Computed values

Sn4GeTe5 (#79); r2SCAN+rVV10; upper bound on the polar well depth 5.3 meV/atom; energy of the nonpolar reference structure relative to the polar phase 5.3 meV/atom
BaCaMgBi2 (#36); r2SCAN+rVV10; upper bound on the polar well depth 35.1 meV/atom; energy of the nonpolar reference structure relative to the polar phase 35.1 meV/atom